First-principles data

compound	symmetry	method	result
Nb1 V4 W1	F-43m	DFT-HSE06	unit-cell volume (24 atoms) 344.5 Å³
LiGaH	R-3m	MACE-MPA-0 (machine-learned potential)	unit-cell volume (hexagonal axes, Z = 6) 247.5 Å³